{"compound": "tetragonal BaYFeNiO5", "space_group": "P4mm", "method": "N12-SX", "remark": "doubtful; another spin order may be lower", "total spin moment [μB per formula unit]": 3.00}